r²SCAN predicts that Ba3Cr2S6 (R-3c) (at 300 K) has a frequency ω at which the normalized cumulative κL of 100 nm grains reaches 50% of 58 cm-1 and a frequency ω at which the normalized cumulative κL of 100 nm grains reaches 90% of 206 cm-1.

r²SCAN predicts that BeZn3O4 (Pmn21, no. 31) (evaluated at temperature T = 300 K) has a frequency ω at which the normalized cumulative κL of 100 nm grains reaches 50% of 91 cm-1 and a frequency ω at which the normalized cumulative κL of 100 nm grains reaches 90% of 169 cm-1.

r2SCAN+rVV10 predicts that CaSrBa2S4 (P2/m, no. 10) (evaluated at temperature T = 300 K) has a frequency ω at which the normalized cumulative κL of 100 nm grains reaches 50% of 60 cm-1 and a frequency ω at which the normalized cumulative κL of 100 nm grains reaches 90% of 134 cm-1.

r²SCAN predicts that spinel MnCr2S4 (Fd-3m) (at 300 K) has a frequency ω at which the normalized cumulative κL of 100 nm grains reaches 50% of 86 cm-1 and a frequency ω at which the normalized cumulative κL of 100 nm grains reaches 90% of 197 cm-1.